DFT results

When GaRhS [Pmn2_1, #31] is calculated with DFT-HSE06, the unit cell volume is 96.39 Å³ and the number of formula units Z is 2.
When SrBiO2Br [P21/m] is calculated with DFT-HSE06, the unit cell volume (Z = 2) is 232.9 Å³.
We ran DFT-HSE06 on α-wolfram and found that its unit-cell volume is 31.65 Å³ and its number of atoms in the cell is 2.
When MgAgCaSr [P-1, #2] is calculated with DFT-r2SCAN, the cell volume is 507.7 Å³, the number of formula units Z is 4 and the volume per atom is 31.73 Å³.
We ran DFT-r2SCAN on CsGeBr2I [Amm2, #38] and found that its conventional cell volume is 389.9 Å³, its number of formula units Z is 2 and its volume per atom is 38.99 Å³.
We ran SCAN on RuW3 [Pm-3m, #221] and found that its unit cell volume (4 atoms) is 59.96 Å³.
We ran DFT-r2SCAN on Cd3GeAs2S2 [I-4m2, #119] and found that its cell volume V (64 atoms) is 1621 Å³.
We ran PET-OMAD-S (machine-learned potential) on BiAgLi2 [F-43m, #216] and found that its volume of the conventional unit cell is 303.7 Å³ and its number of formula units Z is 4.
We ran DFT-PBEsol on ordered Mg0.2Zn0.8S0.6Se0.4 [Imm2, #44] and found that its unit-cell volume is 421.7 Å³ and its number of atoms in the cell is 20.
When Na7O7P [P2_13, #198] is calculated with DFT-r2SCAN, the unit-cell volume (60 atoms) is 797.4 Å³ and the volume per atom is 13.29 Å³.
When Ir3Nb [Pm-3m, #221] is calculated with DFT (LDA), the conventional cell volume is 57.18 Å³ and the number of atoms in the cell is 4.
When LaAg2Zn2 [Fmmm] is calculated with GAM (remark: doubtful: it relaxed to a cell whose proportions differ from the given one's by over 8%), the unit-cell volume is 454.4 Å³, the number of atoms in the cell is 20 and the volume per atom is 22.72 Å³.
We ran DFT-HSE06 on Al3AgNi2 [P4/mmm, #123] and found that its unit cell volume (6 atoms) is 79.86 Å³.
When Hf2CdN [P63/mmc] is calculated with DFT-r2SCAN, the cell volume V is 134.1 Å³, the number of formula units Z is 2 and the volume per atom is 16.76 Å³.
We ran r2SCAN+rVV10 on Y9In3N2 [P-3m1] and found that its cell volume (Z = 1) is 337.0 Å³.
When PtMo3 [P2/m, #10] is calculated with HSE12s, the unit cell volume (Z = 1) is 60.82 Å³.
We ran DFT-PBEsol on GeSiO4 [P222_1, #17] and found that its unit-cell volume is 185.9 Å³ and its number of formula units Z is 2.
We ran DFT-r2SCAN on PdRu3Sc4 [Cmmm, #65] and found that its unit-cell volume is 267.0 Å³, its number of formula units Z is 2 and its volume per atom is 16.69 Å³.
When TlSc3N [Pm-3m, #221] is calculated with DFT-PBE, the unit-cell volume is 89.09 Å³ and the number of atoms in the cell is 5.
We ran DFT-HSE06 on cubic calcium metagermanate perovskite and found that its unit cell volume is 52.02 Å³ and its number of formula units Z is 1.
We ran r2SCAN0 on Ni2Y2O5 [P4_2/m, #84] and found that its conventional cell volume (18 atoms) is 202.3 Å³.
When Ga8Te2Se3S3 [P3m1, #156] is calculated with PET-OMat-S+D3(BJ) (machine-learned potential), the cell volume is 393.7 Å³ and the number of formula units Z is 1.
When Ga8InRu3Ho3 [Pm-3m, #221] is calculated with DFT-r2SCAN, the cell volume V is 261.0 Å³ and the number of formula units Z is 1.
When Pt3Ni2Co4 [C2/m, #12] is calculated with PET-OMat-S (machine-learned potential), the unit-cell volume is 229.9 Å³ and the number of formula units Z is 2.